DFT results

AgGa0.367Al0.633O2 [R-3m], random alloy / r2SCAN meta-GGA / mixing enthalpy: 4.5 meV per atom / Ω (regular solution model): 0.078 eV per shared site / D_calc: 6.67 g/cm³ / excess volume relative to Vegard's law: 0.0 %
Mo0.25Rh0.75O2 [P42/mnm], random alloy / r²SCAN+U / mixing enthalpy: -24.0 meV per atom / Ω (regular solution model): -0.384 eV per shared site / total spin moment per atom: 0.21 μ_B/atom / D_calc: 6.93 g/cm³ / excess volume relative to Vegard's law: -0.4 %
LuV0.625Ni0.375O3 [Pnma], random alloy / r²SCAN+U / mixing enthalpy: -77.5 meV per atom / Ω (regular solution model): -1.653 eV per shared site / total spin moment per atom: 0.33 μ_B/atom / D_calc: 8.53 g/cm³ / excess volume relative to Vegard's law: 0.8 %
CaIr0.75Pt0.25O3 [Cmcm], random alloy / r2SCAN meta-GGA / mixing enthalpy: 1.2 meV per atom / Ω (regular solution model): 0.033 eV per shared site / D_calc: 8.23 g/cm³ / excess volume relative to Vegard's law: 0.1 %
Bi4Ge0.7Sn0.3Te7 [P-3m1], random alloy / r²SCAN+rVV10 / mixing enthalpy: 1.7 meV per atom / Ω (regular solution model): 0.097 eV per shared site / D_calc: 7.43 g/cm³ / excess volume relative to Vegard's law: 0.0 %
PbSe0.743Po0.257 [Fm-3m], random alloy / r²SCAN+rVV10 / mixing enthalpy: 23.5 meV per atom / Ω (regular solution model): 0.246 eV per shared site / D_calc: 8.61 g/cm³ / excess volume relative to Vegard's law: 0.4 %
Al0.25Ir0.75F3 [R-3c], random alloy / r2SCAN meta-GGA / mixing enthalpy: 21.1 meV per atom / Ω (regular solution model): 0.451 eV per shared site / D_calc: 7.38 g/cm³ / excess volume relative to Vegard's law: -0.5 %